First-principles data

[r2SCAN] GaFe2Mn4Ge in Amm2: net moment per formula unit = 17.31 μB
[r2SCAN+U] K2FeAlO4 in Pc: net moment per formula unit = 0.00 μB
[r2SCAN] pyrite-type RuO2: net moment per formula unit = 0.00 μB
[PBE0] FeMnCuO4 in P4_122: net moment per formula unit = 0.00 μB
[r2SCAN] ZrCu5 in F-43m: net moment per formula unit = 0.00 μB
[r2SCAN+rVV10] CaPbTe2 in I41/amd: net moment per formula unit = 0.00 μB
[r2SCAN+U] PuCe3O8 in R-3m: net moment per formula unit = 4.00 μB
[LDA+U] MnCsF6 in R-3m (remark: another spin order may be lower): net moment per formula unit = 2.02 μB
[r2SCAN+rVV10] Ba2ScTaS6 in P-3m1: net moment per formula unit = 0.00 μB
[HSE06] V3Zn2O8 in P6_3mc (remark: the magnetic order is undecided): net moment per formula unit = 3.00 μB
[r2SCAN+rVV10] GaZn2PN4 in I-4: net moment per formula unit = 0.00 μB
[r2SCAN] Bi2Ni3S2 in Pmmn: net moment per formula unit = 0.00 μB
[r2SCAN+rVV10] Li2PtIn in F-43m: net moment per formula unit = 0.00 μB
[revTPSS] CoSc2Mg in P4/mmm (remark: doubtful: the cell isn't fully relaxed): net moment per formula unit = 0.77 μB
[r2SCAN] Cr2ZnGe in P213: net moment per formula unit = 0.01 μB
[r2SCAN] InAl5Co8Mn2 in P2/m (remark: another spin order may be lower): net moment per formula unit = 10.55 μB
[PBE0] stishovite (SiO2) in P4_2/mnm: net moment per formula unit = 0.00 μB
[r2SCAN+U] FeNbF6 in P-1: net moment per formula unit = 3.00 μB
[PBEsol] Pd11Co14Lu3 in P4/mmm (remark: the magnetic order is undecided): net moment per formula unit = 25.37 μB
[r2SCAN+rVV10] Sn2Ag3 in Pnma: net moment per formula unit = 0.00 μB
[HSE06] hexagonal TiZnO3: net moment per formula unit = 0.00 μB
[r2SCAN+rVV10] Mg2Tl3Cs2F9 in I4/mmm: net moment per formula unit = 0.00 μB
[PBEsol+SOC] Co4EuP3 in P4/mmm (remark: another spin order may be lower): net moment per formula unit = 6.81 μB
[r2SCAN+U] LuFeO2(OH)2 in Cc: net moment per formula unit = 0.00 μB